DFT results

Q: What does r2SCAN give for SnIn$_2$Mg$_9$ [P4/mmm]?
A: The unscreened plasma energy of free electrons is 6.98 eV, the least unscreened plasma energy over polarisations is 6.66 eV, the lowest plasmon is 11.73 eV, the plasmonic quality −ε1/ε2 at 633 nm is 1.1, the sunlight absorbed by an opaque piece is 20 % and the daylight through a 10 nm film is 16 %.

Task: estimate the r2SCAN result for Al$_2$Au$_3$Cu$_2$ [C2/m].
Answer: unscreened plasma energy of free electrons 6.99 eV, least unscreened plasma energy over polarisations 6.55 eV, lowest plasmon 12.51 eV, plasmonic quality −ε1/ε2 at 633 nm 0.81, sunlight absorbed by an opaque piece 27 % and daylight through a 10 nm film 27 %

Task: estimate the r2SCAN result for Rh4In3Ga [P4/mmm].
Answer: unscreened plasma energy of free electrons 4.97 eV, least unscreened plasma energy over polarisations 4.74 eV, lowest plasmon 12.14 eV, sunlight absorbed by an opaque piece 45 %, daylight through a 10 nm film 31 % and width of hyperbolic range 0.00 eV

Q: What does r2SCAN give for GaPd$_2$Y$_2$ [Immm]?
A: The unscreened plasma energy of free electrons is 4.19 eV, the least unscreened plasma energy over polarisations is 2.63 eV, the lowest plasmon is 12.57 eV, the plasmonic quality −ε1/ε2 at 633 nm is 0.50, the sunlight absorbed by an opaque piece is 41 % and the daylight through a 10 nm film is 38 %.

Task: estimate the r2SCAN result for LuCa$_2$Se$_3$ [P-3m1].
Answer: unscreened plasma energy of free electrons 3.41 eV, least unscreened plasma energy over polarisations 1.77 eV, lowest plasmon 1.75 eV, interband onset 0.78 eV, width of clear window above plasmon 1.71 eV and sunlight absorbed by an opaque piece 62 %

Task: estimate the r2SCAN result for Hf2Ir2Al [Immm].
Answer: unscreened plasma energy of free electrons 4.46 eV, least unscreened plasma energy over polarisations 3.13 eV, lowest plasmon 18.42 eV, plasmonic quality −ε1/ε2 at 633 nm 0.15, sunlight absorbed by an opaque piece 45 % and daylight through a 10 nm film 41 %

Q: What does r²SCAN+rVV10 give for Sb$_2$Se [Cmm2]?
A: The unscreened plasma energy of free electrons is 5.64 eV, the least unscreened plasma energy over polarisations is 4.05 eV, the lowest plasmon is 16.29 eV, the plasmonic quality −ε1/ε2 at 633 nm is 0.13, the sunlight absorbed by an opaque piece is 31 % and the daylight through a 10 nm film is 15 %.

Q: What does r2SCAN give for Mo$_4$VTi [C2/m]?
A: The unscreened plasma energy of free electrons is 6.54 eV, the least unscreened plasma energy over polarisations is 5.49 eV, the lowest plasmon is 11.19 eV, the plasmonic quality −ε1/ε2 at 633 nm is 0.02, the sunlight absorbed by an opaque piece is 34 % and the daylight through a 10 nm film is 14 %.

Task: estimate the r2SCAN result for SrIrCuGe2 [I-4m2].
Answer: unscreened plasma energy of free electrons 4.95 eV, least unscreened plasma energy over polarisations 4.79 eV, lowest plasmon 14.84 eV, plasmonic quality −ε1/ε2 at 633 nm 0.34, sunlight absorbed by an opaque piece 44 % and daylight through a 10 nm film 50 %

Q: What does r2SCAN give for BiAu$_2$Cu$_2$ [P4/mbm]?
A: The unscreened plasma energy of free electrons is 6.51 eV, the least unscreened plasma energy over polarisations is 6.17 eV, the lowest plasmon is 11.87 eV, the plasmonic quality −ε1/ε2 at 633 nm is 0.44, the sunlight absorbed by an opaque piece is 30 % and the daylight through a 10 nm film is 19 %.

Q: What does r2SCAN give for Au$_2$Y$_2$Ca [P4/mbm]?
A: The unscreened plasma energy of free electrons is 2.91 eV, the least unscreened plasma energy over polarisations is 2.82 eV, the lowest plasmon is 11.43 eV, the plasmonic quality −ε1/ε2 at 633 nm is 0.76, the sunlight absorbed by an opaque piece is 37 % and the daylight through a 10 nm film is 39 %.

Task: estimate the r2SCAN result for Ga$_4$Cu$_2$Sr$_3$ [C2/m].
Answer: unscreened plasma energy of free electrons 3.21 eV, least unscreened plasma energy over polarisations 2.16 eV, lowest plasmon 11.43 eV, plasmonic quality −ε1/ε2 at 633 nm 0.32, sunlight absorbed by an opaque piece 41 % and daylight through a 10 nm film 33 %

Q: What does r2SCAN give for Al$_5$PdSr [P4/mmm]?
A: The unscreened plasma energy of free electrons is 5.09 eV, the least unscreened plasma energy over polarisations is 3.70 eV, the lowest plasmon is 13.99 eV, the plasmonic quality −ε1/ε2 at 633 nm is 0.12, the sunlight absorbed by an opaque piece is 38 % and the daylight through a 10 nm film is 17 %.

Q: What does r2SCAN give for SnAuMgSc [Pmmm]?
A: The unscreened plasma energy of free electrons is 5.33 eV, the least unscreened plasma energy over polarisations is 4.86 eV, the lowest plasmon is 13.12 eV, the sunlight absorbed by an opaque piece is 41 %, the daylight through a 10 nm film is 22 % and the width of hyperbolic range is 0.00 eV.

Q: What does r2SCAN give for Al$_2$PdHf$_2$ [P4/mbm]?
A: The unscreened plasma energy of free electrons is 2.34 eV, the least unscreened plasma energy over polarisations is 2.02 eV, the lowest plasmon is 16.16 eV, the sunlight absorbed by an opaque piece is 47 %, the daylight through a 10 nm film is 20 % and the width of hyperbolic range is 0.00 eV.

Task: estimate the r2SCAN result for MgAu7 [I4/mmm].
Answer: unscreened plasma energy of free electrons 7.29 eV, least unscreened plasma energy over polarisations 6.66 eV, plasmonic quality −ε1/ε2 at 633 nm 3.2, sunlight absorbed by an opaque piece 22 %, daylight through a 10 nm film 54 % and width of hyperbolic range 0.00 eV

Task: estimate the r2SCAN result for Al$_3$BaGe [I4mm].
Answer: unscreened plasma energy of free electrons 4.30 eV, least unscreened plasma energy over polarisations 3.17 eV, lowest plasmon 12.43 eV, sunlight absorbed by an opaque piece 41 %, daylight through a 10 nm film 17 % and width of hyperbolic range 0.00 eV

Q: What does r2SCAN give for Zn$_2$Rh$_4$ZrMg [P4/mmm]?
A: The unscreened plasma energy of free electrons is 4.79 eV, the lowest plasmon is 14.30 eV, the sunlight absorbed by an opaque piece is 43 %, the daylight through a 10 nm film is 22 %, the width of hyperbolic range is 0.00 eV and the mean interband ε2 from 800 to 2500 nm is 28.

Task: estimate the r2SCAN result for Fe$_4$TaTi [F-43m].
Answer: unscreened plasma energy of free electrons 3.61 eV, lowest plasmon 9.60 eV, plasmonic quality −ε1/ε2 at 633 nm 0.02, sunlight absorbed by an opaque piece 40 %, daylight through a 10 nm film 15 % and mean interband ε2 from 800 to 2500 nm 38

Q: What does r2SCAN give for SrPdPt2Ge2 [P-3m1]?
A: The unscreened plasma energy of free electrons is 5.85 eV, the least unscreened plasma energy over polarisations is 1.84 eV, the lowest plasmon is 13.70 eV, the plasmonic quality −ε1/ε2 at 633 nm is 0.31 and the sunlight absorbed by an opaque piece is 38 %.

Task: estimate the r2SCAN result for RuCr$_2$Ta$_3$ [P4/mmm].
Answer: unscreened plasma energy of free electrons 4.87 eV, least unscreened plasma energy over polarisations 4.26 eV, lowest plasmon 16.56 eV, sunlight absorbed by an opaque piece 42 %, daylight through a 10 nm film 14 % and width of hyperbolic range 0.00 eV

Q: What does r2SCAN give for PdNi$_5$P$_2$ [Immm]?
A: The unscreened plasma energy of free electrons is 3.18 eV, the least unscreened plasma energy over polarisations is 2.78 eV, the lowest plasmon is 19.31 eV, the plasmonic quality −ε1/ε2 at 633 nm is 0.01, the sunlight absorbed by an opaque piece is 44 % and the daylight through a 10 nm film is 26 %.

Task: estimate the r2SCAN result for Zn$_6$IrZr$_2$ [P-3m1].
Answer: unscreened plasma energy of free electrons 3.08 eV, least unscreened plasma energy over polarisations 2.60 eV, lowest plasmon 13.99 eV, plasmonic quality −ε1/ε2 at 633 nm 0.01, sunlight absorbed by an opaque piece 40 % and daylight through a 10 nm film 23 %

Task: estimate the r2SCAN result for InRh$_4$As$_3$ [Imm2].
Answer: unscreened plasma energy of free electrons 3.08 eV, least unscreened plasma energy over polarisations 2.54 eV, lowest plasmon 18.95 eV, sunlight absorbed by an opaque piece 47 %, daylight through a 10 nm film 24 % and width of hyperbolic range 0.00 eV